Calculations on Sc2Zr2Si3GeAs4 in Fmm2 with r2SCAN yield an average nearest-neighbor distance around Si (CN = 8) of 2.736 Å.